When La<sub>2</sub>Zn<sub>2</sub>SbAsO<sub>2</sub> (P4mm) is calculated with HSE06, the computed band gap is 0.9 eV. We ran GGA-PBEsol on Mn<sub>5</sub>Mo (C2/m) and found that its lowest optical phonon at the zone centre (negative if imaginary) is 27.20 cm⁻¹. When Pb<sub>2</sub>Cd(BO<sub>3</sub>)<sub>2</sub> (C2/m) is calculated with r²SCAN, the electrons per atom (filled shells, B 2p) is 1.0, the band centre from the valence band top (filled shells, B 2p) is -4.56 eV, the electrons per atom (filled shells, O 2p) is 5.0 and the band centre from the valence band top (filled shells, O 2p) is -2.87 eV. We ran r²SCAN on Ba3InB9O18 (P63/m) and found that its elastic constant (C11) is 173 GPa, its elastic constant (C12) is 58.2 GPa, its elastic constant (C13) is 29.8 GPa, its elastic constant (C33) is 63.5 GPa and its elastic constant (C44) is 18.7 GPa. When BaMgZnGa (R3m) is calculated with r²SCAN, the mean Bader charge (Ba) is 1.19 e, the mean Bader charge (Mg) is 1.38 e, the mean Bader charge (Zn) is -1.12 e and the mean Bader charge (Ga) is -1.46 e. We ran an optimally tuned hybrid with spin-orbit coupling on Ga2SiTe (I-42d) and found that its computed band gap is 1.2 eV. We ran r2SCAN+rVV10 on C<sub>32</sub>H<sub>28</sub>F<sub>6</sub>N<sub>8</sub>O<sub>4</sub>Zn (P-1) and found that its bulk modulus is 15 GPa. When the (001) surface plane of CrPd<sub>3</sub>Au (C2/c) (film 4.5 angstroms in thickness) is calculated with r²SCAN (remark: not the ground state), the density of states within about 0.2 eV of the Fermi level is 0.907 states/eV per atom, the spin polarisation near the Fermi level is 65.32 % and the largest spin moment on one atom is 3.675 μB. We ran r2SCAN+rVV10 on Pca2<sub>1</sub> ZrO<sub>2</sub>(110) with a Fm-3m SrF<sub>2</sub>(110) overlayer and found that its work of separation is 1.30 J/m², its shortest distance across is 2.09 Å and its interface dipole is -1.17 eV. When Pd<sub>3</sub>Sn<sub>2</sub>Se<sub>2</sub> (R-3m) is calculated with r²SCAN, the unscreened plasma energy of free electrons is 2.91 eV, the least unscreened plasma energy over polarisations is 2.70 eV, the lowest plasmon is 14.23 eV, the sunlight absorbed by an opaque piece is 46 %, the daylight through a 10 nm film is 26 % and the width of hyperbolic range is 0.00 eV. We ran r²SCAN on PbGe7O16 (Cmmm) and found that its shear modulus is 125 GPa and its Young's modulus is 317 GPa. When Sr<sub>2</sub>ZnHfS<sub>5</sub> (Cmc2<sub>1</sub>) is calculated with r²SCAN, the electron Frohlich coupling is 2.27, the electron polaron binding is 68 meV, the electron polaron mass is 0.96 m_e, the hole Frohlich coupling is 2.61, the hole polaron binding is 79 meV and the hole polaron mass is 1.5 m_e. When Ba<sub>6</sub>Tl<sub>5</sub> (Immm) is calculated with r²SCAN, the states at Fermi level with spin-orbit coupling is 0.54 per eV per atom. When ScGaO<sub>3</sub> (C2/c) is calculated with r²SCAN, the electronic permittivity is 3.86, the ionic permittivity is 8.77, the refractive index is 1.97, the birefringence is 0.077, the reflectance below the gap is 0.106 and the electronic polarisability is 6.85 Å³ per formula unit. We ran r2SCAN+U on Na2Cu(CO3)(SO4) (P21/m) and found that its other spins edge below the valence band top is 0.34 eV and its other spins edge above the conduction band bottom is 2.81 eV. We ran r²SCAN on LaMoN<sub>3</sub> (C2/c) and found that its elastic constant (C11) is 121 GPa, its elastic constant (C12) is 76.3 GPa, its elastic constant (C13) is 66.3 GPa, its elastic constant (C22) is 126 GPa, its elastic constant (C23) is 50.3 GPa and its elastic constant (C33) is 250 GPa. When BiCu<sub>3</sub>O<sub>2</sub>(SeO<sub>3</sub>)<sub>2</sub>I (Pmmn) is calculated with r2SCAN+rVV10, the mean on site force constant (Bi) is 159 N/m, the mean on site force constant (Cu) is 200 N/m, the mean on site force constant (Se) is 517 N/m, the mean on site force constant (I) is 43 N/m and the mean on site force constant (O) is 216 N/m. When TaNi<sub>2</sub>Te<sub>3</sub> (P2<sub>1</sub>/m) is calculated with r2SCAN+rVV10, the elastic constant (C44) is 33.0 GPa, the elastic constant (C55) is 21.4 GPa, the elastic constant (C66) is 14.8 GPa, the elastic constant (C15) is 5.4 GPa, the elastic constant (C25) is 6.8 GPa and the elastic constant (C35) is 27.2 GPa. When La<sub>2</sub>HfPt<sub>3</sub>Ge<sub>4</sub> (P-4m2) is calculated with r²SCAN, the electrons per atom (filled shells, La 5d) is 2.1, the band centre from the Fermi level (filled shells, La 5d) is -2.76 eV, the electrons per atom (filled shells, La 4f) is 0.2, the band centre from the Fermi level (filled shells, La 4f) is -1.79 eV, the electrons per atom (filled shells, Hf 5d) is 3.0 and the band centre from the Fermi level (filled shells, Hf 5d) is -2.30 eV. When FeSi-type PdAl is calculated with MACE-MPA-0 (machine-learned potential), the lowest optical phonon at the zone centre (negative if imaginary) is 103.9 cm⁻¹. When Ta<sub>4</sub>CoCu (P4/mcc) is calculated with r²SCAN, the states at Fermi level with spin-orbit coupling is 0.99 per eV per atom and the cohesive energy with spin-orbit coupling is 6.52 eV/atom. We ran DD-RSH-CAM on a Br vacancy defect (Vac<sub>Br</sub>) in Sr<sub>2</sub>CuO<sub>2</sub>Br (R-3m) (remark: further charges may be stable) and found that its transition level above valence band (+1/0) is 3.71 eV and its transition level below conduction band (+1/0) is 1.81 eV. We ran r²SCAN on BaPbCo<sub>2</sub>O<sub>6</sub> (P-6m2) (treated as non-magnetic) and found that its computed band gap is 0.0 eV. We ran r²SCAN on ordered Sc<sub>1.5</sub>Ga<sub>0.5</sub>N (P6<sub>3</sub>/mmc) and found that its width of the hyperbolic range of photon energy is 0.55 eV, its chroma C* is 15, its lightness L* is 73, its redness a* is 6, its yellowness b* is 14 and its least plasma energy over polarisations is 1.31 eV. We ran r2SCAN + SOC on WFe<sub>2</sub> Laves phase and found that its magnetic anisotropy constant is -4.64 MJ/m³, its magnetic anisotropy energy is -0.56 meV per magnetic atom and its spin magnetisation is 1.56 T. When layered perovskite Sr<sub>2</sub>MoO<sub>4</sub> (uniaxially strained by -1% along [001]) is calculated with GGA-PBEsol, the density of states within about 0.2 eV of the Fermi level is 0.386 states/eV per atom, the energy relative to the unstrained cell is 1.096 meV/atom and the uniaxial stress, positive in tension is -2.138 GPa. We ran r²SCAN on PdAu<sub>3</sub>Zn<sub>4</sub> (Pmma) and found that its resistivity times mean free path along worst axis is 10.0 ×10⁻¹⁶ Ω m². We ran HSE06 on NO<sub>2</sub>F (C2/c) and found that its computed least direct gap is 6.86 eV. When 88.9ZrO<sub>2</sub>·11.1La<sub>2</sub>O<sub>3</sub> glass is calculated with r2SCAN+rVV10 (remark: a learned potential made the glass), the Cahill-Pohl minimum thermal conductivity at 300 K is 0.97 W/(m K), the Cahill-Pohl minimum thermal conductivity at high temperature is 1.1 W/(m K), the longitudinal speed of sound is 5.45 km/s and the transverse speed of sound is 2.83 km/s. When Au<sub>6</sub>ZnGa<sub>2</sub> (C2/m) is calculated with r²SCAN, the field gradient Vzz (Zn) is 8.21 ×10²¹ V/m², the field gradient's asymmetry (Zn) is 0.61, the quadrupole coupling size (Zn) is 24.2 MHz, the highest NQR line (Zn) is 6.84 MHz, the field gradient Vzz (Ga) is 5.20 ×10²¹ V/m² and the field gradient's asymmetry (Ga) is 0.21. We ran r²SCAN on Ba2Sr3Ga2 (C2/m) and found that its magnetisation is 0.012 T and its spin polarisation at Fermi level is -63 %. When Sr<sub>2</sub>N (P-3m1) is calculated with r2SCAN+rVV10, the daylight through a 10 nm film is 63 %, the width of hyperbolic range is 0.83 eV and the mean interband ε2 from 800 to 2500 nm is 0.08.